{"compound": "C8H12O4", "space_group": "P-1", "method": "PBEsol+D3(BJ)", "volume of the unit cell (24 atoms) [Å³]": 181.6, "volume per atom [Å³]": 7.565}
{"compound": "RuMn3S8", "space_group": "R-3", "method": "DFT (PBE)", "unit-cell volume (hexagonal axes, 36 atoms) [Å³]": 523.2, "volume per atom [Å³]": 14.53}
{"compound": "V2Cu", "space_group": "P-3m1", "method": "DFT (r2SCAN)", "unit cell volume (6 atoms) [Å³]": 76.76}
{"compound": "TaCo₅Al₄", "space_group": "No. 123", "method": "PET-OMat-S (machine-learned potential)", "volume of the unit cell (10 atoms) [Å³]": 121.0}
{"compound": "WCrNi6", "space_group": "Pmm2", "method": "DFT (PBEsol)", "cell volume [Å³]": 88.37, "number of formula units Z": 1, "volume per atom [Å³]": 11.05}
{"compound": "TaW₂MoP₄", "space_group": "No. 187", "method": "DFT (r2SCAN)", "unit cell volume (8 atoms) [Å³]": 118.1}
{"compound": "Li₃Pd₄Be₁₆Al", "space_group": "No. 160", "method": "DFT (r2SCAN)", "unit cell volume (hexagonal axes, Z = 3) [Å³]": 699.8, "volume per atom [Å³]": 9.720}
{"compound": "SrGaB₂O₆", "space_group": "No. 148", "method": "DFT (PBEsol)", "unit cell volume (hexagonal axes, Z = 3) [Å³]": 338.1, "volume per atom [Å³]": 11.27}